Computed values

La5AsS4 [I4/mmm] was studied in r²SCAN+rVV10, where its ε2 at 0.5 eV excluding the intraband (Drude) term equals 20, its ε2 at 0.75 eV excluding the intraband (Drude) term equals 4.7, its ε2 at 1 eV excluding the intraband (Drude) term equals 2.9, its ε2 at 1.25 eV excluding the intraband (Drude) term equals 1.7, its ε2 at 1.5 eV excluding the intraband (Drude) term equals 1.5 and its ε2 at 2 eV excluding the intraband (Drude) term equals 2.2.

Within DFT (r2SCAN), Ti2Ru3Si [Cmmm] is found to have an ε2 at 3 eV excluding the intraband (Drude) term of 30 and an ε2 at 5 eV excluding the intraband (Drude) term of 15.

Al₆YSr [Pmm2, no. 25] was studied in DFT (r2SCAN), where its ε2 at 3 eV excluding the intraband (Drude) term equals 16 and its ε2 at 5 eV excluding the intraband (Drude) term equals 5.3.

Within DFT (r2SCAN), Ag₇Cr [Fm3̄m, no. 225] is found to have an ε2 at 3 eV excluding the intraband (Drude) term of 2.7 and an ε2 at 5 eV excluding the intraband (Drude) term of 4.6.